Calculated properties

| formula | symmetry | method | result |
|---|---|---|---|
| CdZn4Se5 | R3m | Stillinger-Weber (force field) | cell volume (hexagonal axes, 30 atoms) 710.8 Å³; volume per atom 23.69 Å³ |
| Fe5Pt2Ni4Ag | Pmm2 | EAM (force field) | unit-cell volume 146.5 Å³; number of atoms in the cell 12 |
| dinickel boride (Ni2B) | I4/mcm | BEEF-vdW | cell volume 107.0 Å³; number of formula units Z 4; volume per atom 8.920 Å³ |
| manganese chromium oxide (Mn2Cr3O8) | C2/m | r2SCAN+U | cell volume V 276.4 Å³; number of formula units Z 2 |
| tetragonal perovskite cesium strontium chloride | - | PET-OMAD-S (machine-learned potential) | unit-cell volume (Z = 2) 342.2 Å³ |
| C10H10N2NiS8 | P2_1/c | r2SCAN+rVV10 | unit cell volume (Z = 2) 813.4 Å³ |
| GeH2S | Cm | vdW-DF3-opt2 | cell volume (Z = 2) 152.8 Å³ |
| cobalt tin boride (Co21Sn2B6) | Fm-3m | r²SCAN | unit cell volume (116 atoms) 1162 Å³; volume per atom 10.02 Å³ |
| zinc tin selenide (ZnSnSe2) | Pm | r2SCAN+rVV10 | unit cell volume (64 atoms) 1629 Å³ |
| B1 rubidium fluoride | - | SevenNet-0 (machine-learned potential) | conventional cell volume 187.8 Å³; number of atoms in the cell 8 |
| lead silicide (PbSi6) | R-3m | r²SCAN | volume of the conventional unit cell (hexagonal axes) 959.3 Å³; number of formula units Z 6; volume per atom 22.84 Å³ |
| strontium hexafluoroplumbate (SrPbF6) | Fm-3m | r²SCAN | cell volume V 719.2 Å³; number of formula units Z 4 |